Task: estimate the DFT-r2SCAN result for TlAg3S2 [C2/m] (remark: without LO-TO splitting).
Answer: highest zone-center phonon frequency 276 cm-1

Task: estimate the DFT-r2SCAN result for Li2Mn2OS2 [I4/mmm].
Answer: largest altermagnetic splitting 1.40 eV, mean altermagnetic splitting 0.580 eV and lead of the best altermagnetic order over the best other 0.7 meV per magnetic atom

Q: What does DFT-PBE give for a (001)-oriented slab of chromium monoboride (CrB) (≈7 Å thick, Cr → Fe substitution at the outermost Cr sites)?
A: The density of states within about 0.2 eV of the Fermi level is 0.686 states/eV per atom, the spin polarisation near the Fermi level is -32.40 % and the largest spin moment on one atom is 1.822 μB.

Q: What does DFT-r2SCAN give for Rb2FeVO5 [P2_1]?
A: The lead of parallel spins over the best other order is -292 meV per magnetic atom.